DFT results

[r²SCAN] CeHf3O8 (space group P1): average linear thermal expansion coefficient at 1000 K = 9.1 ppm/°C, average linear thermal expansion coefficient at 1300 K = 9.2 ppm/°C
[r²SCAN] hexagonal Sn3Sc5 (space group P63/mcm): average linear thermal expansion coefficient at 100 K = 7.6 ppm/°C, average linear thermal expansion coefficient at 200 K = 10.5 ppm/°C, average linear thermal expansion coefficient at room temperature = 11.3 ppm/°C, average linear thermal expansion coefficient at 400 K = 11.6 ppm/°C, average linear thermal expansion coefficient at 500 K = 11.8 ppm/°C, average linear thermal expansion coefficient at 700 K = 12.0 ppm/°C
[r²SCAN] Heusler VFe2Si: average linear thermal expansion coefficient at 1000 K = 9.6 ppm/°C, average linear thermal expansion coefficient at 1300 K = 9.7 ppm/°C
[r²SCAN] famatinite-type Cu3SbSe4: average linear thermal expansion coefficient at 100 K = 6.5 ppm/°C, average linear thermal expansion coefficient at 200 K = 10.0 ppm/°C, average linear thermal expansion coefficient at room temperature = 11.0 ppm/°C, average linear thermal expansion coefficient at 400 K = 11.4 ppm/°C, average linear thermal expansion coefficient at 500 K = 11.6 ppm/°C, average linear thermal expansion coefficient at 700 K = 11.9 ppm/°C [expt.: linear thermal expansion coefficient 12.4 10⁻⁶/K (300 K)]
[r²SCAN] CsCl-type RuSi (space group Pm-3m): average linear thermal expansion coefficient at 1000 K = 9.4 ppm/°C, average linear thermal expansion coefficient at 1300 K = 9.5 ppm/°C
[r²SCAN] Mg3P2 (space group Ia-3): average linear thermal expansion coefficient at 1000 K = 11.0 ppm/°C, average linear thermal expansion coefficient at 1300 K = 11.0 ppm/°C
[r²SCAN] orthorhombic YLaO3 (space group Ibca): average linear thermal expansion coefficient at 100 K = 2.7 ppm/°C, average linear thermal expansion coefficient at 200 K = 5.9 ppm/°C, average linear thermal expansion coefficient at room temperature = 7.2 ppm/°C, average linear thermal expansion coefficient at 400 K = 7.8 ppm/°C, average linear thermal expansion coefficient at 500 K = 8.1 ppm/°C, average linear thermal expansion coefficient at 700 K = 8.3 ppm/°C [expt.: YLaO3 (Pnma): linear thermal expansion coefficient 11.4 10⁻⁶/K (doped with 10 mol% Sr, moist air, dilatometry)]
[r2SCAN+U] hexagonal ScMnO3 (space group P63cm): average linear thermal expansion coefficient at 100 K = 2.0 ppm/°C, average linear thermal expansion coefficient at 200 K = 5.5 ppm/°C, average linear thermal expansion coefficient at room temperature = 7.3 ppm/°C, average linear thermal expansion coefficient at 400 K = 8.2 ppm/°C, average linear thermal expansion coefficient at 500 K = 8.7 ppm/°C, average linear thermal expansion coefficient at 700 K = 9.1 ppm/°C